compound  space group  case  theory  density of states within about 0.4 eV of the Fermi energy [states/eV per atom]
As2Ga3In3N4  Cm, monoclinic  neutral vacant In site (next to 3 N), periodic cell with 36 atoms  DFT-PBEsol  0.108